DFT results

## Ho6Rh2Au [P-6]
DFT (r2SCAN) results
unit cell volume (Z = 1): 218.5 Å³

## TaSbO5 [I4mm]
DFT (PBE) results
unit cell volume (14 atoms): 269.3 Å³

## Sc3Pb [Pm-3m]
HISS results
cell volume: 95.33 Å³
number of formula units Z: 1
volume per atom: 23.83 Å³

## WC-type ZrS
DFT (PBE) results
unit-cell volume: 35.59 Å³
number of atoms in the cell: 2

## Sn2HgO2Cl2 [C2/m]
DFT (PBEsol) results
volume of the unit cell: 296.4 Å³
number of atoms in the cell: 14
volume per atom: 21.17 Å³

## Ta2Al2O2BrCl7 [P1]
r2SCAN+rVV10 results
cell volume (14 atoms): 312.2 Å³
volume per atom: 22.30 Å³

## ZrO2 [P42/nmc]
PET-MAD-S 1.6+D3(BJ) (machine-learned potential) results
cell volume V: 67.13 Å³
number of formula units Z: 2

## MgThIBr5 [Cm]
r2SCAN+D3(BJ) results
unit cell volume: 580.4 Å³
number of atoms in the cell: 16

## Pd3InSnBi [R3]
DFT (r2SCAN) results
volume of the unit cell (hexagonal axes, Z = 3): 374.1 Å³
volume per atom: 20.78 Å³

## Ba2ZrTiO6 [Fm-3m]
DFT (PBEsol) results
conventional cell volume: 539.8 Å³
number of formula units Z: 4

## orthorhombic AgCNS [Pnnm]
DFT (r2SCAN) results
unit-cell volume: 323.9 Å³
number of formula units Z: 4

## RbZn2(BO3)Br2 [R32]
hybrid DFT (HSE06) results
unit-cell volume (hexagonal axes): 643.7 Å³
number of atoms in the cell: 27